DFT results

triclinic Nb2S9 (P-1, #2) | r2SCAN+rVV10 | C45 5.1 GPa | C46 4.2 GPa | C56 8.2 GPa
orthorhombic Ba4MgSi2N6 (Fddd, #70) | DFT-r2SCAN | Pugh's ratio B/G 2.59 | vl 4.86 km/s | shear-wave speed cs 2.45 km/s | average acoustic velocity 2.75 km/s | θD 315 K | minimum lattice thermal conductivity 0.80 W m-1 K-1
Sr2SiS4 (Ama2) | DFT-r2SCAN (remark: doubtful) | average electron effective mass 0.67 m_0
LaCoP2 (P4/nmm) | DFT-r2SCAN | mean net atomic charge of La from Bader analysis 1.54 e | mean net atomic charge of Co from Bader analysis 0.08 e | mean net atomic charge of P from Bader analysis -0.81 e
trigonal Cs2LiRhF6 (P-3m1, #164) | DFT-r2SCAN | unit cell dimension a 6.220 angstrom | unit cell dimension c 5.133 angstrom | ρ_calc 4.727 g/cm^3 | mean nearest-neighbor separation 2.218 angstrom
tetragonal PbAcO2Cl (I4mm, #107) | r2SCAN+rVV10 | main component Vzz of the EFG tensor at Pb -15.0 ×10²¹ V/m² | quadrupole asymmetry parameter for lead 0.00 | main component Vzz of the EFG tensor at Ac 22.2 ×10²¹ V/m² | quadrupole asymmetry parameter for actinium 0.00 | main component Vzz of the EFG tensor at O 4.35 ×10²¹ V/m² | quadrupole asymmetry parameter for oxygen 0.88
tetragonal Co2PtAl3 (P4/mmm, #123) | DFT-r2SCAN | shear modulus μ 98.1 GPa | tensile modulus 250 GPa | ν 0.28 | ρ_calc 8.73 g/cm^3 | B 186 GPa | universal elastic anisotropy index 0.57
tetragonal VFePtPd (I-4m2, #119) | DFT-PBEsol (remark: doubtful) | magnetic moment 0.36 Bohr magnetons per atom
tetragonal YCu2Zn2 (I4/mmm, #139) | DFT-r2SCAN | interband part of Im ε(ω) at a photon energy of 0.5 eV 90 | interband part of Im ε(ω) at a photon energy of 0.75 eV 41 | interband part of Im ε(ω) at a photon energy of 1 eV 35 | interband part of Im ε(ω) at a photon energy of 1.25 eV 22 | interband part of Im ε(ω) at a photon energy of 1.5 eV 11 | interband part of Im ε(ω) at a photon energy of 2 eV 6.8
tetragonal CeZn2Al2 (I4/mmm, #139), (100)-oriented surface, 4.2 Å film | DFT-PBEsol | magnetic moment 0.09 Bohr magnetons per atom
Rb2LiAlCl6 (Fm-3m) | DFT-PBEsol | minimum optical phonon frequency ω_min at the Γ point (imaginary modes negative) 36.37 cm⁻¹ | mean electronic dielectric constant ε∞ 3.001 | zero-frequency electronic refractive index (directional average) 1.732 | birefringence (ne − no) 0.000
orthorhombic Ca2Pt2AsP (Pmc21, #26) | DFT-r2SCAN | interband part of Im ε(ω) at a photon energy of 0.5 eV 0.98 | interband part of Im ε(ω) at a photon energy of 0.75 eV 0.79 | interband part of Im ε(ω) at a photon energy of 1 eV 3.4 | interband part of Im ε(ω) at a photon energy of 1.25 eV 6.2 | interband part of Im ε(ω) at a photon energy of 1.5 eV 16 | interband part of Im ε(ω) at a photon energy of 2 eV 20
rhombohedral LuGaB2O6 (R-3, #148), +3% biaxial strain in the (0001) plane | SevenNet-0 (machine-learned potential) | E_strain 18.85 meV per atom | mean biaxial stress (tension positive) 9.781 GPa
Au3InAl (P21/m) | DFT-r2SCAN | CIE 1976 lightness 90 | a* 0.00 | CIE b* 1 | C* (CIELAB color) 1
monoclinic Sr2CoO4 (P21/c, #14) | r2SCAN+U | calculated band gap 1.84 eV
monoclinic Ac2Hg3O6 (C2/m, #12) | r2SCAN shifted to the HSE06 gap | direct optical absorption onset E_onset at 1 μm⁻¹ 4.34 eV | calculated blueshift of the absorption onset from the bandgap 0.57 eV | direct optical absorption onset E_onset at 10 μm⁻¹ 4.82 eV | direct absorption coefficient at 589 nm 0.00 per μm | η_max of an ideal 0.5 μm thick solar cell (direct transitions only) 0.0 %
MoSi2-type Cr2Al | DFT-r2SCAN | minimum optical phonon frequency ω_min at the Γ point (imaginary modes negative) 234.8 cm⁻¹
tetragonal K2OsBr6 (dipotassium hexabromoosmate) (I4/mmm, #139) | r2SCAN+rVV10 | calculated smallest valence-to-conduction band separation at the same k-point 0.41 eV | calculated SOC-corrected band gap 0.05 eV
Tm4Bi3Te (Cmmm) | r2SCAN+rVV10 | compression modulus 66 GPa
NiPt3Si8 (Pm-3m), +2.4% biaxial strain in the (110) plane | SCAN+rVV10 | cell volume per atom 15.3 Å³/atom
orthorhombic Cs2Pd3Se4 (Fmmm, #69), at 300 K | r2SCAN+rVV10 | median velocity of phonons carrying heat along the worst-conducting direction 0.85 km/s | median relaxation time τ of the heat carriers in the most thermally resistive direction 23 ps
tetragonal Ba2Ag4In3Ga (P-4m2, #115), +1% uniaxial strain along [110] | DFT-r2SCAN | cell volume per atom 26.3 Å³/atom
triclinic C12H12BIN8Pb (P-1, #2) | r2SCAN+rVV10 | C 2p orbital occupancy per atom 2.7 | band center ε_2p − E_VBM of occupied C states -5.37 eV | N 2p orbital occupancy per atom 3.6 | band center ε_2p − E_VBM of occupied N states -5.33 eV | H 1s orbital occupancy per atom 0.7 | band center ε_1s − E_VBM of occupied H states -7.04 eV
orthorhombic AlVO4 (aluminium orthovanadate) (Cmcm, #63) | DFT-r2SCAN | direction-averaged hole mass mh (harmonic mean) 1.935 m_0
tetragonal Tl3Pb4 (I4/mmm, #139) | DFT-r2SCAN | interband part of Im ε(ω) at a photon energy of 0.5 eV 85 | interband part of Im ε(ω) at a photon energy of 0.75 eV 54 | interband part of Im ε(ω) at a photon energy of 1 eV 42 | interband part of Im ε(ω) at a photon energy of 1.25 eV 27 | interband part of Im ε(ω) at a photon energy of 1.5 eV 26 | interband part of Im ε(ω) at a photon energy of 2 eV 27
CaPt (P4/mmm) | DFT-r2SCAN | ρ_calc 9.42 g/cm^3 | decomposition energy (negative if stable) 50 meV per atom | E_coh 4.80 eV/atom | density of states at the Fermi level 0.26 per eV per atom
LaRhCuSi2 (I-4m2) | DFT-r2SCAN | CIE 1976 lightness 70 | a* 1 | CIE b* 4 | C* (CIELAB color) 4
tetragonal Ti2Pd9Sn (P4/mmm, #123) | DFT-r2SCAN | titanium 3d density of states at the Fermi energy per eV per titanium atom 0.21 | palladium 4d density of states at the Fermi energy per eV per palladium atom 0.058 | tin 5s density of states at the Fermi energy per eV per tin atom 0.020 | tin 5p density of states at the Fermi energy per eV per tin atom 0.34
orthorhombic CoPtAl (Cmcm, #63) | DFT-r2SCAN | formation energy per atom -0.60 eV/atom
Y2Sc3S6 (C2/m) | DFT-r2SCAN | Bader volume averaged over Y sites 14.6 Å3 | Bader volume averaged over Sc sites 10.6 Å3 | Bader volume averaged over S sites 27.7 Å3
monoclinic BaSbAsP (C2, #5) | HSEsol | calculated band gap 0.00 eV
monoclinic In3AlSb3As (Pm, #6) | B3PW91 | calculated band gap 0.66 eV